{"compound": "ZnMgTe2", "space_group": "R3m", "method": "PBEsol", "frequency of the lowest Γ-point optical mode (negative values denote imaginary frequencies) [1/cm]": 37.11, "direction-averaged lattice contribution to the thermal conductivity at 300 K [W/mK]": 8.304, "phonon thermal conductivity κph in the plane normal to c at 300 K [W/mK]": 8.644, "lattice thermal conductivity parallel to c (300 K) [W/mK]": 7.623, "average κL at 300 K (isotopically pure) [W/mK]": 8.541}
{"compound": "PtLuGe", "space_group": "Pnma", "method": "r²SCAN", "R at λ = 450 nm [%]": 41, "R at λ = 550 nm [%]": 44, "R at λ = 633 nm [%]": 42, "R at λ = 650 nm [%]": 42}
{"compound": "In3PdSc3Ge2", "space_group": "P-62m", "method": "r²SCAN", "modulus of rigidity [GPa]": 35.7, "elastic modulus (E) [GPa]": 94.8, "ν": 0.33, "theoretical density [g/cm³]": 6.74, "K [GPa]": 91.5, "A^U": 1.3}
{"compound": "PdTi3", "space_group": "Pm-3n", "system": "neutral vacant palladium site (Va_Pd)", "method": "r²SCAN", "change in total cell magnetization due to one vacancy [μ_B]": -8.13}
{"compound": "GaZn4Ag3La2", "space_group": "P-4m2", "method": "r²SCAN", "Im ε_inter at ħω = 0.5 eV": 134, "Im ε_inter at ħω = 0.75 eV": 59, "Im ε_inter at ħω = 1 eV": 36, "Im ε_inter at ħω = 1.25 eV": 29, "Im ε_inter at ħω = 1.5 eV": 19, "Im ε_inter at ħω = 2 eV": 13}
{"compound": "AlIn7P8", "space_group": "F-43m", "system": "(110) slab", "method": "r²SCAN+rVV10", "surface energy γ [J m-2]": 0.87}
{"compound": "RuNbGe", "space_group": "P-6m2", "method": "PET-OMAD-S (machine-learned potential)", "elastic stiffness coefficient c44 [GPa]": 55.75, "Hill-averaged Poisson ratio": 0.338, "aggregate compressional wave velocity VP [km s⁻¹]": 5.614, "vt (polycrystal) [km s⁻¹]": 2.780, "θD from the mean sound velocity [K]": 376.1}
{"compound": "lanthanum orthoferrite (FeLaO3)", "system": "(120) slab", "method": "r²SCAN", "surface energy γ [J m-2]": 1.24}
{"compound": "GaAuZr", "space_group": "Pnma", "system": "(001) slab, 11.8 Å film", "method": "HISS", "E_vac − EF [eV]": 4.11}
{"compound": "a-In–Te (20 at.% In and 80 at.% Te)", "method": "r²SCAN+rVV10", "remark": "a learned potential made the glass", "mass per unit volume [g/cm³]": 5.73}
{"compound": "VMnCuS4", "space_group": "Imma", "system": "at 600 K", "method": "r²SCAN", "wavenumber below which vibrational modes carry 50% of the heat current [1/cm]": 45, "wavenumber below which vibrational modes carry 90% of the heat current [1/cm]": 114}
{"compound": "InCuTlF6", "space_group": "Imma", "method": "HSE06", "maximum magnitude of the atomic-sphere moment μ(Cu) [μ_B]": 0.83}
{"compound": "orthorhombic SnCa2", "method": "r²SCAN", "average longitudinal optical (LO) phonon energy [meV]": 20}
{"compound": "AlIn2As2Sb", "space_group": "I-4m2", "system": "(100) slab, 10.8 Å film", "method": "HISS+SOC", "computed VBM–CBM gap [eV]": 1.20}
{"compound": "L12 AlFe3", "method": "r²SCAN", "average volume per atom [Å³ per atom]": 12.1}
{"compound": "film of tantalum iridium telluride (001) on tetragonal barium titanate (100)", "method": "r²SCAN+rVV10 with HSE06 band edges", "remark": "this method failed a lab check: a barrier's change between two metals on one substrate", "Ec − EF at the interface [eV]": 0.77, "EF − Ev at the interface [eV]": 2.51}
{"compound": "MnCaSbO6", "space_group": "P-31c", "method": "r²SCAN+U", "DOS at EF with SOC [per eV per atom]": 0.58}
{"compound": "Pt2MoV", "space_group": "Cmmm", "method": "r²SCAN", "computed fundamental gap including spin–orbit effects [eV]": 0.00}
{"compound": "SnMgGe2O6", "space_group": "R3", "system": "bismuth-on-germanium substitution (Bi_Ge) (site 2 of 2), 1 in 8", "method": "LDA", "remark": "doubtful", "total magnetic moment per cell [μ_B]": 0.003, "maximum site-projected spin moment [μ_B]": 0.000}
{"compound": "Cu4Ag", "space_group": "P4/nmm", "method": "r²SCAN", "Cu 3d PDOS at EF (states/eV/Cu atom)": 0.096, "Ag 4d PDOS at EF (states/eV/Ag atom)": 0.043}
{"compound": "Sc4BCl6", "space_group": "Pbam", "system": "at 300 K", "method": "r²SCAN", "remark": "metallic, and in good metals electrons carry most of the heat; the lattice part leaves out scattering by electrons, so may be too high", "lattice thermal conductivity along the a axis [W/mK]": 2.1, "lattice contribution to the b-axis thermal conductivity [W/mK]": 2.2, "lattice thermal conductivity κl in the c direction [W/mK]": 9.6}
{"compound": "PbVO5P", "space_group": "P-1", "method": "r²SCAN+U", "Curie-Weiss temperature θCW [K]": -18}
{"compound": "UBiLiS4", "space_group": "Imma", "method": "r²SCAN+rVV10", "formation energy [eV atom⁻¹]": -1.24}
{"compound": "aluminate sodalite Al6Ca4O12Te", "method": "r²SCAN", "remark": "signs depend on the cell's orientation", "piezoelectric polarisation per unit strain, e14 [C m⁻²]": 0.55}